When AlSiP in R3m, rhombohedral is calculated with DFT (LDA) (remark: doubtful: it includes the strain energy of another functional's geometry), the formation enthalpy is -0.35 eV atom⁻¹. When Al3AgTa2 in P6_3/mmc, hexagonal is calculated with DFT-PBEsol, the formation enthalpy is -0.24 eV atom⁻¹. When a statistically disordered mixed crystal of Pt(Se0.8855S0.1145)2 in P-3m1, trigonal is calculated with r2SCAN+rVV10, the mixing enthalpy is 3.1 meV atom⁻¹, the ΔH_mix/[x(1 − x)] is 0.046 eV per shared site, the volumetric mass density is 9.02 g/cc and the volume in excess of the Vegard's law prediction is 0.7 %. We ran DFT-r2SCAN on BiAuAs in P3m1, trigonal and found that its occupation n_5d per Au atom is 9.5, its E_F-referenced center of mass of the occupied Au 5d partial DOS is -4.91 eV, its occupation n_6s per Bi atom is 1.9, its E_F-referenced center of mass of the occupied Bi 6s partial DOS is -10.86 eV, its occupation n_6p per Bi atom is 2.9 and its E_F-referenced center of mass of the occupied Bi 6p partial DOS is -3.18 eV.